First-principles data

Ba₄B₂ON₄ in Cmce by r²SCAN → electronic permittivity 4.24, ionic permittivity 13.2, refractive index 2.06, birefringence 0.050, reflectance below the gap 0.120, electronic polarisability 26.2 Å³ per formula unit
Li2Mg3Ge2Te6 in R-3m by r²SCAN → electronic permittivity 11.49
BiCuP₂Se₆ in R3̄ by HSE06 → electronic permittivity 8.55, refractive index 2.92, birefringence 0.711, reflectance below the gap 0.240, electronic polarisability 43.1 Å³ per formula unit